First-principles data

r2SCAN predicts that CdZnS2 [No. 26] has an electrons per atom (filled shells, Cd 4d) of 10, a band centre from the valence band top (filled shells, Cd 4d) of -7.70 eV, an electrons per atom (filled shells, Zn 3d) of 10, a band centre from the valence band top (filled shells, Zn 3d) of -6.05 eV, an electrons per atom (filled shells, S 3p) of 5.2 and a band centre from the valence band top (filled shells, S 3p) of -2.30 eV. r2SCAN gives Hf2Ru5ZnB2 [No. 127] an electrons per atom (filled shells, B 2p) of 2.5 and a band centre from the Fermi level (filled shells, B 2p) of -4.04 eV. r2SCAN predicts that Cu4InAl [F-43m] has an electrons per atom (filled shells, Cu 3d) of 9.7, a band centre from the Fermi level (filled shells, Cu 3d) of -3.14 eV, an electrons per atom (filled shells, In 5s) of 1.1, a band centre from the Fermi level (filled shells, In 5s) of -6.18 eV, an electrons per atom (filled shells, In 5p) of 2.6 and a band centre from the Fermi level (filled shells, In 5p) of -3.98 eV. r2SCAN+rVV10 gives Na2SnGeP2 [P3m1] an electrons per atom (filled shells, Sn 5s) of 1.5, a band centre from the valence band top (filled shells, Sn 5s) of -6.74 eV, an electrons per atom (filled shells, Sn 5p) of 2.5, an electrons per atom (filled shells, Ge 4s) of 1.6, a band centre from the valence band top (filled shells, Ge 4s) of -8.04 eV and an electrons per atom (filled shells, Ge 4p) of 2.6.